DFT results

We ran r2SCAN+rVV10 on GeSbS (C2/m, monoclinic) (remark: has imaginary modes; without LO-TO splitting) and found that its highest-frequency Γ mode without LO–TO splitting is 409 1/cm.
We ran PBEsol on ScGaAl2N4 (Cmmm, orthorhombic) (uniaxial [100] strain of +1.5%, laterally clamped) (remark: without LO-TO splitting) and found that its highest-frequency Γ mode without LO–TO splitting is 721 1/cm.
We ran MACE-MPA-0 (machine-learned potential) on Cd3SnSSe3 (Cm) (remark: without LO-TO splitting) and found that its highest-frequency Γ mode without LO–TO splitting is 177 1/cm.
We ran r2SCAN on Mo2P3 (P-6m2, hexagonal) ((0001)-plane biaxial strain: +2.25%, cell clamped out of plane) (remark: without LO-TO splitting) and found that its highest-frequency Γ mode without LO–TO splitting is 530 1/cm.
We ran PET-OMat-S (machine-learned potential) on MgZrCu (P4/nmm) (remark: without LO-TO splitting) and found that its highest-frequency Γ mode without LO–TO splitting is 245 1/cm.
We ran PBEsol on EuTi2Ir2 (I4/mmm, tetragonal) (keeping the CaTi2Ir2 lattice) (remark: without LO-TO splitting) and found that its highest-frequency Γ mode without LO–TO splitting is 300 1/cm.
We ran PBEsol on ScMo5 (Cmmm) (remark: without LO-TO splitting) and found that its highest-frequency Γ mode without LO–TO splitting is 288 1/cm.
We ran r2SCAN on NiAs-type IrSn (+1.5% (11-20) biaxial strain) (remark: without LO-TO splitting) and found that its highest-frequency Γ mode without LO–TO splitting is 169 1/cm.
When Cu2Cr3NbS8 (C2, monoclinic) is calculated with r2SCAN (remark: has imaginary modes; without LO-TO splitting), the highest-frequency Γ mode without LO–TO splitting is 405 1/cm.
When VW2CN2 (Amm2) is calculated with PET-OMAD-S (machine-learned potential) (remark: without LO-TO splitting), the highest-frequency Γ mode without LO–TO splitting is 692 1/cm.
We ran PET-MAD-S 1.6 (machine-learned potential) on La6Cd3In (Pmm2, orthorhombic) (keeping the La6Tl3In lattice) (remark: without LO-TO splitting) and found that its highest-frequency Γ mode without LO–TO splitting is 138 1/cm.
We ran r2SCAN+rVV10 on BaSrSiS4 (P21/m, monoclinic) (remark: without LO-TO splitting) and found that its highest-frequency Γ mode without LO–TO splitting is 546 1/cm.
When tetragonal TlInTe2 (I4/mcm, tetragonal) is calculated with r2SCAN+rVV10 (remark: without LO-TO splitting), the highest-frequency Γ mode without LO–TO splitting is 189 1/cm.
When As4O7 (P-1) is calculated with PBEsol (remark: without LO-TO splitting), the highest-frequency Γ mode without LO–TO splitting is 792 1/cm.
When Ag3F4 (P63/m, hexagonal) is calculated with r2SCAN (remark: without LO-TO splitting), the highest-frequency Γ mode without LO–TO splitting is 316 1/cm.
We ran r2SCAN on Cd2HfZn3 (P4/mmm, tetragonal) (remark: without LO-TO splitting) and found that its highest-frequency Γ mode without LO–TO splitting is 172 1/cm.
When AgBiSnTe3 (P21/m) is calculated with r2SCAN+rVV10 (remark: has imaginary modes; without LO-TO splitting), the highest-frequency Γ mode without LO–TO splitting is 137 1/cm.
We ran r2SCAN+U on MnGe(BO3)2 (R-3, rhombohedral) (remark: without LO-TO splitting) and found that its highest-frequency Γ mode without LO–TO splitting is 1245 1/cm.
When CaZn2As2 (P-3m1, trigonal) is calculated with PBEsol (remark: without LO-TO splitting), the highest-frequency Γ mode without LO–TO splitting is 215 1/cm.
We ran CHGNet 0.3.0+D3(BJ) (machine-learned potential) on Pb2CdI6 (P-31m, trigonal) (P = 1.5 GPa) (remark: doubtful: it relaxed to a cell whose proportions differ from the given one's by over 8%; without LO-TO splitting) and found that its highest-frequency Γ mode without LO–TO splitting is 117 1/cm.
When C2N2Te3 (Pnma, orthorhombic) is calculated with HSE06+D3(BJ) (remark: without LO-TO splitting), the highest-frequency Γ mode without LO–TO splitting is 2228 1/cm.
We ran MACE-MPA-0+D3(BJ) (machine-learned potential) on Bi2OS2 (P4/nmm) (-3% biaxial strain in the (110) plane) (remark: without LO-TO splitting) and found that its highest-frequency Γ mode without LO–TO splitting is 514 1/cm.
When BS2F3 (C2/c, monoclinic) is calculated with r2SCAN+rVV10 (remark: has imaginary modes; without LO-TO splitting), the highest-frequency Γ mode without LO–TO splitting is 1474 1/cm.
When Li2MgHfNb2W3O18 (P3, trigonal) is calculated with r2SCAN (remark: without LO-TO splitting), the highest-frequency Γ mode without LO–TO splitting is 979 1/cm.
We ran r2SCAN+rVV10 on CuGaTeSe (R3m, rhombohedral) (remark: without LO-TO splitting) and found that its highest-frequency Γ mode without LO–TO splitting is 226 1/cm.
When La4Ti3O12 (R-3, rhombohedral) (+1.5% (0001) biaxial strain) is calculated with r2SCAN (remark: without LO-TO splitting), the highest-frequency Γ mode without LO–TO splitting is 731 1/cm.
When Mg3GeO (Pm-3m, cubic) is calculated with PBEsol (remark: without LO-TO splitting), the highest-frequency Γ mode without LO–TO splitting is 425 1/cm.
When Cd3GeI8 (R-3m) (+1% biaxial strain in the (0001) plane, other dimensions held) is calculated with r2SCAN+rVV10 (remark: without LO-TO splitting), the highest-frequency Γ mode without LO–TO splitting is 150 1/cm.
When W2Nb (Cmcm, orthorhombic) (-1.2% (100) biaxial strain) is calculated with PBEsol (remark: without LO-TO splitting), the highest-frequency Γ mode without LO–TO splitting is 270 1/cm.
We ran PBEsol on LaRh6In5 (Cmmm, orthorhombic) (remark: without LO-TO splitting) and found that its highest-frequency Γ mode without LO–TO splitting is 197 1/cm.
When V2S5 (C2/c) (on the lattice of Ta2S5) is calculated with PET-OMat-S (machine-learned potential) (remark: without LO-TO splitting), the highest-frequency Γ mode without LO–TO splitting is 451 1/cm.
We ran r2SCAN on Ca3SnTe4 (I-42m, tetragonal) (remark: without LO-TO splitting) and found that its highest-frequency Γ mode without LO–TO splitting is 187 1/cm.